Simulation summary

Formula & Space group & Functional & Result \\
\hline
GaAlAs2 & P-3m1 & MACE-MPA-0 (machine-learned potential) & conventional cell volume 76.58 Å³; number of atoms in the cell 4; volume per atom 19.14 Å³ \\
Rb4CeDy3S8 & R-3m, #166 & r²SCAN+rVV10 & conventional cell volume (hexagonal axes) 1321 Å³; number of formula units Z 3 \\
YNiZn3 & P21/m, #11 & PET-OMat-S (machine-learned potential) & conventional cell volume 172.1 Å³; number of atoms in the cell 10; volume per atom 17.21 Å³ \\
AgAuSn2Sb2 & P-4m2, #115 & MACE-MPA-0 (machine-learned potential) & conventional cell volume 162.9 Å³; number of formula units Z 1 \\